Simulation summary

Compound  Symmetry  Theory  Remark  Result
Fe4Co  I4/mmm  PBE  -  total magnetic moment 11.70 μB per formula unit
cubic Laves phase LaPt2  -  vdW-DF3-opt2  -  net moment per formula unit 0.00 μB
CoNiPd2  P4/mmm, tetragonal  r²SCAN  -  magnetic moment 3.61 μB per formula unit
SrLa2ZnO5  P4/mmm, tetragonal  r²SCAN  -  net moment per formula unit 0.00 μB
BaSrNiF6  P3m1  DD-PBE0  another spin order may be lower  total magnetic moment 2.00 μB/formula unit
NbV3O4(PO4)4  Pm, monoclinic  r2SCAN+U  -  net moment per formula unit 0.00 μB
MnPtSi  Pnma, orthorhombic  r²SCAN  -  total spin moment per formula unit 3.5 μB
Ge3Te4  R-3m, rhombohedral  r²SCAN  -  magnetic moment 0.00 μB per formula unit
CeAgOS  P4/nmm, tetragonal  r²SCAN  another spin order may be lower  magnetic moment 0.99 μB per formula unit
Be2Al3PN6  P31m, trigonal  r²SCAN  -  total spin moment 0.00 μB per formula unit
CoRuAgCu  Pmm2  HSE12s  doubtful: it relaxed to a cell whose proportions differ from the given one's by over 8%; another spin order may be lower  net moment 4.47 μB/formula unit
Y2CuTiO6  P21/c, monoclinic  r2SCAN+U  -  total magnetization 0.00 μB per formula unit
CeIrSb  Pnma, orthorhombic  PBEsol  -  net magnetic moment 0.00 μB per formula unit
Mn5Fe  Cmmm  PBEsol  doubtful: two programs disagree under PBEsol  magnetic moment 0.26 μB/formula unit
Sr3MnNi2O9  P-3m1, trigonal  HSE06  another spin order may be lower  total magnetization 3.0 μB per formula unit
CuNi2GeO6  R3, rhombohedral  HSE06  doubtful  magnetic moment per formula unit 3.0 μB
AgGeAsSe  R3m  r²SCAN  -  magnetic moment 0.00 μB per formula unit
Ca2Ga2O5  Ima2  HSE06  -  total magnetization 0.00 μB per formula unit
ErBiO3  R3c, rhombohedral  r²SCAN  4f moments left out  total magnetic moment per formula unit 0.00 μB
Mn4N  Pm-3m, cubic  PBEsol  doubtful  total magnetization 1.52 μB per formula unit
CaEu(CO3)2  R-3, rhombohedral  r²SCAN  the magnetic order is undecided  total magnetic moment 7.0 μB/formula unit
NaAlMnO4  P6222, hexagonal  PBE+U  another spin order may be lower  net magnetisation per formula unit 3.00 μ_B
MnRhNiGe  F-43m, cubic  RPBE  -  magnetic moment per formula unit 4.4 μB
CsRbNi2Cl6  P-6m2, hexagonal  PBE  another spin order may be lower  net moment 4.0 μB/formula unit
MgMn4S8  F-43m, cubic  r²SCAN  -  net magnetic moment 14.00 μB/formula unit
PmAlO3  I4/mcm  r²SCAN  4f moments left out  total magnetic moment 0.00 μB/formula unit
TaMnRu2  P4/mmm  r²SCAN  -  total spin moment 4.0 μB/formula unit
NiCu  P-6m2, hexagonal  PBE  doubtful  net moment 0.00 μB/formula unit
TcAlSi  P4/nmm  r²SCAN  -  total spin moment 0.00 μB/formula unit
Nb3V3O8  Pmn21, orthorhombic  r2SCAN+U  -  total spin moment 0.00 μB/formula unit
MnMo2O7  P312, trigonal  r2SCAN+U  -  total magnetic moment 0.00 μB/formula unit
SrCa2CuF8  P-1, triclinic  r²SCAN  -  magnetic moment 1.00 μB/formula unit